Q: What does DFT (PBEsol) give for Co₃Mn₃Si₂ (R3m, rhombohedral)?
A: The unit cell volume (hexagonal axes, Z = 3) is 257.3 Å³.

Q: What does r2SCAN+rVV10 give for Hg₂Te₅Zn₃ (Cmc2₁, orthorhombic)?
A: The unit cell volume is 1221 Å³ and the number of formula units Z is 4.

Q: What does DFT (r2SCAN) give for Zn7Ga12Al (R-3)?
A: The unit cell volume (hexagonal axes) is 1053 Å³ and the number of formula units Z is 3.

Q: What does DFT (LDA) give for SiTa₃ (Pm3̄m, cubic)?
A: The unit cell volume is 64.37 Å³ and the number of formula units Z is 1.

Q: What does DFT (r2SCAN) give for ordered K₁.₅Rb₁.₅Bi (P6̄m2, hexagonal)?
A: The unit cell volume (8 atoms) is 389.5 Å³.

Q: What does DFT (r2SCAN) give for O₃SrZn₂ (Immm, orthorhombic)?
A: The unit cell volume is 147.7 Å³ and the number of atoms in the cell is 12.

Task: estimate the SOGGA result for AgBi₂Ca (P4/nmm, tetragonal).
Answer: unit cell volume (8 atoms) 206.0 Å³ and volume per atom 25.75 Å³

Task: estimate the DFT (r2SCAN) result for Ba2PbFeO6 (I4mm).
Answer: unit cell volume 567.2 Å³, number of formula units Z 4 and volume per atom 14.18 Å³

Task: estimate the LAK result for VMnFe (P4/nmm) (remark: doubtful).
Answer: unit cell volume (6 atoms) 87.19 Å³

Q: What does DFT (r2SCAN) give for FrO₂Pt (Cmcm, orthorhombic)?
A: The unit cell volume is 417.3 Å³ and the number of formula units Z is 4.

Task: estimate the DFT (r2SCAN) result for BiIrO₆Rh (P4₂nm, tetragonal).
Answer: unit cell volume 214.2 Å³ and number of formula units Z 2

Q: What does DFT (r2SCAN) give for F₂O₈P₃Sc (C2, monoclinic)?
A: The unit cell volume is 521.6 Å³, the number of atoms in the cell is 28 and the volume per atom is 18.63 Å³.